Computed values

1. Cd1 Pb4 S3 Se2 (space group I4/mmm, no. 139): LAK volume of the conventional unit cell (Z = 2) 573.5 Å³, volume per atom 28.67 Å³
2. Cd5MgS4Se2 (space group Pmm2): WC cell volume V (Z = 1) 308.8 Å³, volume per atom 25.73 Å³
3. Zr2AlGe (space group P21/m): DFT (r2SCAN) unit cell volume (8 atoms) 154.0 Å³
4. Mo2 Pt1 Rh5 (space group Amm2, no. 38): DFT (r2SCAN) volume of the unit cell (Z = 2) 227.2 Å³
5. As1 Be1 Cs4 P1 (space group R3m, no. 160): DFT-PBEsol unit-cell volume (hexagonal axes) 841.0 Å³, number of formula units Z 3, volume per atom 40.05 Å³
6. liebenbergite (Ni2SiO4): r2SCAN+U+rVV10 unit-cell volume 281.4 Å³, number of formula units Z 4
7. Ag1 In1 O4 Sr2 (space group P4/mmm, no. 123): MACE-MPA-0 (machine-learned potential) unit-cell volume (8 atoms) 148.0 Å³
8. Hf3 S1 Se7 Ti1 (space group P3m1, no. 156): r2SCAN+D3(BJ) volume of the unit cell 288.8 Å³, number of formula units Z 1
9. Ba8 Bi6 O21 (space group P-1, no. 2): DFT (r2SCAN) volume of the unit cell (Z = 2) 1180 Å³
10. ordered Sn0.5Ge0.5 (space group P63mc, no. 186): DFT (r2SCAN) unit cell volume 115.0 Å³, number of atoms in the cell 4, volume per atom 28.75 Å³
11. Ag4 Pt1 Se3 (space group P3, no. 143): r2SCAN+rVV10 unit-cell volume (Z = 8) 1298 Å³
12. Ga1 Sb1 Se2 Te1 (space group R3m, no. 160): PBE+D3(BJ) unit cell volume (hexagonal axes, 15 atoms) 383.4 Å³
13. InAlPAs (space group Pm): SevenNet-l3i5 (machine-learned potential) conventional cell volume 199.1 Å³, number of atoms in the cell 8
14. Cr1 Os3 Ru2 V6 (space group Immm, no. 71): DFT-PBEsol volume of the unit cell (24 atoms) 312.7 Å³
15. Mg2SSe (space group P-4m2): DFT-PBEsol volume of the conventional unit cell 97.11 Å³, number of formula units Z 1, volume per atom 24.28 Å³
16. Br2 Cs4 F1 H1 (space group Cmmm, no. 65): SevenNet-0 (machine-learned potential) unit cell volume 642.0 Å³, number of formula units Z 2